compound; space group; method; result
V2Be3Si; P63/mmc; r2SCAN; cell volume V (Z = 2) 121.3 Å³
As₂C₂HfTi₃; P3m1, #156; r2SCAN; "cell volume V 111.5 Å³; number of formula units Z 1"
Cu₃KO₄; P4/mmm, #123; r2SCAN; cell volume V (Z = 1) 115.2 Å³
Zr5In; Cmmm; r2SCAN; "cell volume V 273.2 Å³; number of formula units Z 2"
WGeSi; Fmm2; MACE-MPA-0 (machine-learned potential); cell volume V (Z = 12) 517.2 Å³
Al₂Pt₃RhY₂; P3m1, #156; r2SCAN; "cell volume V (Z = 1) 147.5 Å³; volume per atom 18.43 Å³"
Cl₃Li₅O; P4/mmm, #123; r2SCAN; "cell volume V 252.7 Å³; number of atoms in the cell 18"
AlB₄P₃Sb₂; Imm2, #44; PET-MAD-S 1.6 (machine-learned potential); cell volume V (20 atoms) 312.7 Å³
Mo3Ru; P4/mmm; PBEsol; cell volume V (Z = 1) 59.76 Å³
PbPt₇; Fm3̄m, #225; WC; cell volume V (32 atoms) 512.3 Å³
Er₂Fe₄Mn₁₃; R3m, #160; PBE; "cell volume V (hexagonal axes, 57 atoms) 743.9 Å³; volume per atom 13.05 Å³"
OSSe₂Si₂; C2, #5; MACE-MPA-0+D3(BJ) (machine-learned potential); "cell volume V 261.3 Å³; number of atoms in the cell 12"